DFT results

According to r²SCAN+rVV10, U2PaNa3Se6 [C2/m, monoclinic] has a calculated bandgap of 0.00 eV. According to r²SCAN, Bi2ZrF11 [Ibam] has a minimum Zr–F interatomic distance of 2.09 angstrom and a minimum Bi–F interatomic distance of 2.11 angstrom. According to HSE06+SOC, p-type conduction in Ga2MgSiAs4 [I-42m, tetragonal] has a thermoelectric power (TEP) at 300 K with doping of 1e+18 per cubic centimetre of 427 μV/K, a thermoelectric power (TEP) at 300 K with doping of 1e+19 per cubic centimetre of 250 μV/K, a thermoelectric power (TEP) at 300 K with doping of 1e+20 per cubic centimetre of 120 μV/K and a thermoelectric power (TEP) at 300 K with doping of 1e+21 per cubic centimetre of 45 μV/K. According to PBEsol, RuSb [Pnma, orthorhombic] has a density of states within about 0.4 eV of the Fermi energy of 0.878 states/eV per atom. According to r²SCAN+rVV10, C16H18Cu3N2O18P4 [P-1, triclinic] has an elastic modulus c11 of 27.3 GPa, an elastic modulus c12 of 29.6 GPa, an elastic modulus c13 of 28.5 GPa, an elastic modulus c22 of 77.1 GPa, an elastic modulus c23 of 27.9 GPa and an elastic modulus c33 of 68.0 GPa. According to r²SCAN, PbBa2GeO6 [P2_1, monoclinic] has a total (electronic + ionic) dielectric constant of 11.4. At the RPBE level, rocksalt cerium nitride shows a total magnetic moment per atom of 0.23 μ_B/atom. At the r²SCAN shifted to the HSE06 gap level, AcTl3As2O6 [P-3m1, trigonal] shows an ordinary index n_o at 589 nm (E ⊥ c) of 2.21 and a n (E ∥ c, λ = 589 nm) of 2.29. At the r²SCAN+rVV10 level, BiSr4LiTe3 [Pmmn, orthorhombic] shows an average volume per atom of 34.7 Å3/atom. At the r²SCAN+rVV10 with HSE06 band edges level, C on Sb's site in SrLaSbTe [R3m] (remark: further charges may be stable) shows a transition level ε(0/-) measured from the VBM of 0.15 eV and a transition level ε(0/-) measured down from the CBM of 0.76 eV. At the HSE06 level, Zr3TiHf2Ge4 [Amm2] shows a density of states within about 0.2 eV of the Fermi energy of 0.567 states/eV per atom. At the r²SCAN with HSE06 band edges level, fluorine-site sulfur in rhombohedral lanthanum oxyfluoride [R-3m, rhombohedral] (at the allowed chemical potentials that minimize its formation energy) (remark: further charges may be stable) shows a charge-state +3 formation energy (E_F at the VB maximum) of -2.15 eV and a charge-state 0 formation energy (E_F at the VB maximum) of 3.15 eV.